Calculated properties

Calculations on MgScY2 (Cmmm, no. 65) with r²SCAN yield a closest Y–Mg contact distance of 3.34 Å and a closest Y–Sc contact distance of 3.34 Å.
Calculations on Ba2Mg3Pt2 (C2/m, no. 12) with r²SCAN yield an intraband plasma frequency of 3.16 eV, an RMS Fermi velocity of 4.74 ×10⁵ m/s, a ρ0λ product of 25.1 ×10⁻¹⁶ Ω m², a smallest intraband plasma frequency of 2.66 eV, a maximum plasma frequency of 3.51 eV and a ρλ product along the best axis of 22.2 ×10⁻¹⁶ Ω m².
Calculations on electron transport in AsBa2InS5 (Cmc21, no. 36) with r²SCAN + spin-orbit coupling yield a peak τ-scaled power factor σS²/τ at 300 K of 12 ×10¹⁰ W/(m K² s), a peak τ-scaled power factor σS²/τ at 600 K of 22 ×10¹⁰ W/(m K² s) and a peak τ-scaled power factor σS²/τ at 900 K of 29 ×10¹⁰ W/(m K² s).
Calculations on B4Ca2FeRh4 (Fmmm, no. 69) (double counting: fixed, bands: r2scan, kelvin: 600) with r²SCAN+DMFT at 600 K with a fixed double counting, paramagnetic yield a paramagnetic DMFT band gap of 0.0 eV and a largest equal-time local moment ⟨m_z²⟩^(1/2) from dynamical mean-field theory (DMFT) of 1.98 Bohr magnetons.
Calculations on Cs3ErTe6Y2 (C2/m, no. 12) with r²SCAN+rVV10 yield a density of states effective mass for electrons of 1.2 m_0, a Nc at 300 K of 3.3e+19 cm^-3, an E_CB2 − E_CB1 of 0.28 eV, a mh* of 0.54 m_0, a valence-band density-of-states effective mass of 1.1 m_0 and a valence band effective density of states Nv at 300 K of 2.9e+19 cm^-3.
With r²SCAN, we obtain for Pt2ScSn2Zr (R3m, no. 160) a C_abs/V of a small sphere in water (400–700 nm) of 5.9 μm²/μm³ and a C_abs/V of a small sphere in water (700–1350 nm) of 4.9 μm²/μm³.
Calculations on BaNdNpO6 (P-31c, no. 163) with HSE06 (remark: 4f levels left out) yield a calculated band gap of 3.21 eV.
Calculations on Ca4Cu3In (Pmm2, no. 25) with r²SCAN yield a shear modulus of 16.6 GPa, a tensile modulus of 43.3 GPa, a Poisson's coefficient ν of 0.31, a D_calc of 3.79 g/cm3, a bulk modulus B of 37.0 GPa and an A^U of 0.80.